SrPdCu (P-6m2) was studied in DFT (r2SCAN), where its volume of the unit cell (3 atoms) equals 67.89 Å³.

Within DFT (r2SCAN), tetragonal As2La2Y (P4/mbm) is found to have a volume of the unit cell (10 atoms) of 274.7 Å³.

Within hybrid DFT (HSE06), hexagonal AgCuNb (P6_3/mmc) is found to have a volume of the unit cell of 92.13 Å³ and a number of formula units Z of 2.

orthorhombic EuIO9V2 (Pbcm) was studied in DFT (r2SCAN), where its volume of the unit cell (Z = 4) equals 718.1 Å³.

Within PET-OMAD-S (machine-learned potential), IrNiSi2 (Pmn21) is found to have a volume of the unit cell (8 atoms) of 105.0 Å³.

Within r2SCAN+rVV10, trigonal Hf2MoSe3Te3 (P3m1) is found to have a volume of the unit cell of 235.6 Å³, a number of formula units Z of 1 and a volume per atom of 26.18 Å³.

Within r2SCAN+U, cubic MgMoO4 (F-43m) is found to have a volume of the unit cell (Z = 4) of 622.8 Å³.

Within hybrid DFT (HSE06), rhombohedral InNa4Rh3Se8 (R-3m) is found to have a volume of the unit cell (hexagonal axes) of 1020 Å³, a number of atoms in the cell of 48 and a volume per atom of 21.25 Å³.

Within r2SCAN+rVV10, HgW2S4 (R3) is found to have a volume of the unit cell (hexagonal axes) of 2911 Å³ and a number of atoms in the cell of 147.

wurtzite AsIn (P6_3mc) was studied in r2SCAN0, where its volume of the unit cell (Z = 2) equals 111.2 Å³.

Within DFT (r2SCAN), orthorhombic O4Pb3 (Pbam) is found to have a volume of the unit cell of 237.8 Å³ and a number of formula units Z of 2.

Within DFT (r2SCAN), trigonal AlMo2N4W (P3m1) is found to have a volume of the unit cell of 91.27 Å³, a number of formula units Z of 1 and a volume per atom of 11.41 Å³.